Bi3SbTe6 [R-3m], neutral Te vacancy, site 18h at 0.16 0.84 0.55, Te-rich; r²SCAN+rVV10; E_f 1.7 eV
Pt2Au13 [P-1], neutral O interstitial, 30-atom cell, Pt-rich; HSE06 (remark: doubtful: it includes the strain energy of another functional's geometry); E_f 1.9 eV
Ta2SiGe [Pmm2], neutral tantalum antisite on the silicon site (Ta_Si), 32-atom supercell, referenced to the pure elements; MACE-MPA-0 (machine-learned potential) (remark: doubtful: it relaxed to a cell whose proportions differ from the given one's by over 8%); E_f 0.0 eV
ZrNbN2 [P63mc], neutral Zr-on-Nb antisite, 32-atom cell, from the pure elements; HSE06 (remark: doubtful: it includes the strain energy of another functional's geometry); E_f -1.6 eV
CuAlTiS4 [Imma], neutral titanium antisite on the aluminum site (Ti_Al), 28-atom supercell, referenced to the pure elements; LDA (remark: doubtful: it includes the strain energy of another functional's geometry); E_f -1.2 eV
Na4PbMgIn2Se2S6 [P2/m], neutral In vacancy, In-rich; r²SCAN; E_f 4.3 eV
Ir3Cu [P4/mmm], neutral copper antisite on the iridium site (Cu_Ir) (next to 12 Ir), 32-atom supercell, Cu-rich conditions; mBEEF (remark: doubtful: it includes the strain energy of another functional's geometry); E_f 1.2 eV
Ir2AuZn3 [Cmmm], neutral Au-on-Ir antisite, 24-atom cell, from the pure elements; LDA (remark: doubtful: it includes the strain energy of another functional's geometry); E_f 0.0 eV
Mg5Te4S [I-4m2], neutral magnesium vacancy defect (Vac_Mg), 4e (0, 0, 0.39), Mg-rich environment; r²SCAN+rVV10; E_f 4.2 eV
PbOsO3 [I41/amd], neutral interstitial osmium (Os_i), 40-atom supercell, referenced to the pure elements; PET-MAD-S 1.6 (machine-learned potential); E_f 4.7 eV
Zr3N4 [R-3m], neutral N vacancy (4-fold site), 28-atom cell, N-rich; PET-OMat-S (machine-learned potential); E_f 2.2 eV
Ga4Al2P3Sb3 [Pm], neutral Sb vacancy (next to 2 Al and 2 Ga), 24-atom cell, from the pure elements; HSE06 (remark: doubtful: it includes the strain energy of another functional's geometry); E_f 3.3 eV
Ti2NbMo5 [I4/mmm], neutral Nb-on-Mo antisite (next to 8 Mo), 32-atom cell, from the pure elements; PET-OMat-S (machine-learned potential); E_f 0.1 eV
BeH2 [I-42d], neutral H vacancy, 48-atom cell, Be-rich; r²SCAN; E_f 1.6 eV
BaPt2Au3 [P6/mmm], neutral platinum vacancy defect (Vac_Pt), Pt-rich growth conditions; r²SCAN; E_f 0.3 eV
KTaO3 (KTO) [C2/m], neutral potassium vacancy defect (Vac_K), 30-atom supercell, referenced to the pure elements; r²SCAN; E_f 4.5 eV
Zr3Al3N [Fd-3m], neutral aluminum vacancy defect (Vac_Al), Al-rich growth conditions, 16c site at fractional coordinates (0, 0, 0); r²SCAN; E_f 1.8 eV
La4SiAs2Se [P2/m], neutral Se vacancy, Se-rich; r²SCAN+rVV10; E_f 5.2 eV
Mg3Y3PdGa2 [P31m], neutral palladium antisite on the magnesium site (Pd_Mg), 27-atom supercell, referenced to the pure elements; HSE06 (remark: doubtful: it includes the strain energy of another functional's geometry); E_f -0.4 eV
Zr4InSiC2 [P-6m2], neutral zirconium antisite on the indium site (Zr_In), 32-atom supercell, referenced to the pure elements; SG4 (remark: doubtful: it includes the strain energy of another functional's geometry); E_f 1.3 eV
Cd3HgSe4 [Pm], neutral selenium vacancy defect (Vac_Se) (site 3 of 4), 32-atom supercell, referenced to the pure elements; HSE06 (remark: doubtful: it includes the strain energy of another functional's geometry); E_f 2.1 eV
Ag2Cr2O7 (silver(I) dichromate) [P-1], neutral chromium vacancy defect (Vac_Cr), 2i site at (0.3, 0.66, 0.69), Cr-rich conditions; r²SCAN; E_f 8.8 eV
TiNi9Sb2 [P4/mmm], neutral titanium vacancy defect (Vac_Ti), 48-atom supercell, referenced to the pure elements; HSE06 (remark: doubtful: it includes the strain energy of another functional's geometry); E_f 3.7 eV
La2Zn4InGa3 [P-4m2], neutral zinc vacancy defect (Vac_Zn) (site 1 of 3), 30-atom supercell, referenced to the pure elements; PBEsol; E_f 1.5 eV